Simulation summary

When MnLaSbO6 (space group P312, trigonal) (at 9 GPa) is calculated with LMBJ, the maximum local spin moment is 2.544 μ_B. When MnSbS2Cl (space group Pnma, orthorhombic) is calculated with LDA (remark: not the ground state), the maximum local spin moment is 4.708 μ_B. We ran HSE06 on Co2Ca2N3 (space group C2/m, monoclinic) (remark: doubtful: a missing or small moment may come from starting with too little spin, or none) and found that its maximum local spin moment is 0.006 μ_B. We ran HSE06 on YCr2AlO6 (space group R3) (R3 order with 62% unlike pairs) (remark: not the ground state) and found that its maximum local spin moment is 2.617 μ_B and its total energy with respect to the R3 configuration with 100% unlike-atom pairs is -1.340 meV per atom. When Nb-site Pb in barium metaniobate (space group Pbam, orthorhombic) (25% Pb doping) is calculated with HSE06, the maximum local spin moment is 0.811 μ_B.